Simulation summary

When a (321) slab of tetragonal LaMg8Al4 (I4/mmm) is calculated with r²SCAN, the E_surf is 0.82 J/m^2. We ran r²SCAN on Ca2NpF8 (I4/mmm) and found that its Np–F nearest-neighbor distance is 2.27 Å and its Ca–F nearest-neighbor distance is 2.36 Å. When trigonal Cs3ScTa2O8 (P-3m1) is calculated with r²SCAN, the electron DOS effective mass is 2.9 m₀, the NC (300 K) is 1.2e+20 cm⁻³, the energy separation between the two lowest conduction bands is 0.00 eV, the effective mass of holes is 3.9 m₀, the hole DOS effective mass is 13 m₀ and the NV (300 K) is 1.2e+21 cm⁻³. We ran r²SCAN on Sc6As3P2S (C2/m) and found that its EFG tensor eigenvalue Vzz for P is -0.23 ×10²¹ V/m², its EFG asymmetry (P) is 0.53, its EFG tensor eigenvalue Vzz for S is -0.70 ×10²¹ V/m², its EFG asymmetry (S) is 0.81, its abs(CQ) for S is 1.18 MHz and its highest nuclear quadrupole resonance frequency of sulfur is 0.652 MHz. We ran r²SCAN on rhombohedral Ra4YIr3O12 (R-3m) and found that its EFG tensor eigenvalue Vzz for Y is 1.34 ×10²¹ V/m² and its EFG asymmetry (Y) is 0.00. When TiIrAgCu (F-43m) is calculated with PBEsol, the softest optical mode frequency at q = 0 (negative if unstable) is 125.1 cm⁻¹. When Pm-3n Nb3Au(100) on I4/mmm Ba4Sb2O(001) is calculated with r2SCAN+rVV10, the shortest interatomic distance across the interface is 3.04 Å and the interface dipole Δ is 1.87 eV. We ran r²SCAN on monoclinic Rb3Ca(AsO4)2 (C2/m) and found that its V/N is 17.1 A^3/atom. When hexagonal InGaO3 (P63/mmc) is calculated with r²SCAN, the mean Bader charge on indium atoms is 1.97 e, the mean Bader charge on gallium atoms is 1.98 e and the mean Bader charge on oxygen atoms is -1.32 e. We ran r²SCAN on the Au 4f level in gamma2-AuZn3 (reference: gold, in space group 225) and found that its Fermi-referenced EB is 85.18 eV, its core-level binding energy shift is 1.18 eV, its initial-state shift is 1.24 eV and its final-state contribution to the core-level shift is -0.06 eV. When orthorhombic Sr3Fe2O5 (Cmmm) is calculated with r2SCAN+U shifted to the HSE06 gap, the long-wavelength refractive index is 2.11, the electronic contribution to the dielectric constant is 4.46, the real refractive index (589 nm) is 2.25, the long-wavelength birefringence is 0.191, the birefringence at 589 nm is 0.377 and the direct absorption onset at α = 1 μm⁻¹ is 2.36 eV. We ran M06-SX on α-cadmium sulphate (2 GPa) and found that its computed electronic band gap is 5.97 eV. When cubic Fe2CoSn (F-43m) is calculated with r2SCAN+SOC, the orbital magnetic moment of cobalt with spins along the a axis is 0.067 μB. We ran HSEsol+SOC on a (11-20) slab of trigonal Hg3S2Se (P3m1) (4.2 Å thick) and found that its computed minimum direct energy gap is 1.960 eV. When rhombohedral ordered ScHf0.5Zr0.5 (R3m) is calculated with r²SCAN, the absorption cross section per unit volume of a small sphere in water from 400 to 700 nm is 18 μm²/μm³ and the absorption cross section per unit volume of a small sphere in water from 700 to 1350 nm is 5.2 μm²/μm³. We ran r2SCAN with HSE06 band edges on Zn-site vanadium in pyroxene CaZnGe2O6 (remark: further charges may be stable) and found that its E_ZPL (electron capture, initial charge +2) is 2.59 eV, its reorganization energy for electron capture by the q = +2 defect is 0.88 eV, its average phonon energy for electron capture in charge state +2 is 82 meV, its HR factor S, lower limit (e⁻ capture, charge state +2) is 10.8, its classical barrier for nonradiative electron capture in the +2 charge state is 0.83 eV and its luminescence band maximum for radiative capture of an electron by the defect with charge +2 is 1.71 eV.